First-principles data

1. half-Heusler TaFeSb: phonons at Γ and the response to a field (r2SCAN) static permittivity entered in the AMSET transport calculation 34.2, effective PO phonon energy ħω_PO 43 meV
2. ordered PtSn$_{0.5}$Si$_{0.5}$Se (P2$_1$, No. 4), temperature: 900, bands: hse06, carriers: holes, doping: 19: phonons at Γ and the response to a field (r2SCAN+rVV10) static permittivity entered in the AMSET transport calculation 23.8, effective PO phonon energy ħω_PO 26 meV